Computed values

cubic Co1 Ga1 Ru1 Ta1 (F-43m, cubic), -2% biaxial strain parallel to (111) / PBEsol+DMFT / electronic specific heat coefficient Cel/T: 16.716 mJ/(mol K²)
tetragonal Ni1 Pt2 (100) surface (I4/mmm, tetragonal), 5.4 Å thick / PBEsol+DMFT / electronic specific heat coefficient Cel/T: 29.703 mJ/(mol K²)